## cubic Au [Fm-3m]
r2SCAN results
volume of the conventional unit cell: 70.30 Å³
number of atoms in the cell: 4

## rhombohedral C5 Hf2 Ta3 [R-3m]
PET-OMat-S (machine-learned potential) results
unit cell volume (hexagonal axes, 30 atoms): 351.1 Å³

## tetragonal C3 N1 Ru4 Ti4 [I4mm]
PBEsol results
unit cell volume (Z = 2): 267.8 Å³
volume per atom: 11.16 Å³

## Li2BaSiSTeSe2 [Cm]
PET-OMat-S (machine-learned potential) results
cell volume V: 426.9 Å³
number of atoms in the cell: 16